{"formula": "BiCsKLi", "sg": "R3m", "xc": "r²SCAN+rVV10", "E_above_hull [meV/atom]": 98, "cohesive energy per atom [eV per atom]": 1.95, "ρ [g/cm³]": 3.86, "spin-orbit-corrected formation energy per atom [eV per atom]": -0.481}
{"formula": "C6H8CdN10S2", "sg": "P21/c", "xc": "r²SCAN+rVV10", "electron effective mass along b [m₀]": 2.0, "electron effective mass at 8° from the normal to the ab plane [m₀]": 4.5, "me* at 8° from a [m₀]": 14}